DFT results

1. strontium hafnium tantalum oxide (Sr2HfTaO6) (No. 225): DFT-r2SCAN frequency of the uppermost O NQR line 0.130 MHz